Calculated properties

| compound | symmetry | theory | remark | total spin moment per formula unit [μB] |
|---|---|---|---|---|
| FeZrCl₆ | No. 15 | r2SCAN+U | the magnetic order is undecided | 4.0 |
| MoTaV₂O₈ | No. 8 | HSE06 hybrid DFT | another spin order may be lower | 5.00 |
| Zr₅Sn₃O | No. 193 | r2SCAN meta-GGA | - | 0.00 |
| InGaS₂ | No. 160 | HSE06 hybrid DFT | - | 0.00 |
| Ca₃La | No. 129 | r2SCAN meta-GGA | - | 0.00 |
| FePt | No. 74 | r2SCAN meta-GGA | - | 3.5 |
| MgCr₂O₄ | No. 141 | DFT (PBEsol) | - | 0.00 |
| NiRhIr₂ | No. 119 | r2SCAN meta-GGA | the magnetic order is undecided | 1.2 |
| Mg₂RhPt₂ | No. 139 | DFT (PBEsol) | - | 0.00 |
| Co₂Pd₃Ni | No. 1 | r2SCAN meta-GGA | another spin order may be lower | 5.74 |
| Ca₂Ir₂Si | No. 15 | r2SCAN meta-GGA | - | 0.00 |
| Zn₂TiSnN₄ | No. 31 | r2SCAN+rVV10 | - | 0.00 |
| Gd₅Si₄ | No. 62 | r2SCAN meta-GGA | - | 38.00 |
| Ca₆NiO₈ | No. 225 | r2SCAN meta-GGA | - | 0.00 |
| TaFeAgO₆ | No. 149 | HSE06 hybrid DFT | another spin order may be lower | 2.00 |
| CsSnBr₂F | No. 14 | r2SCAN+rVV10 | - | 0.00 |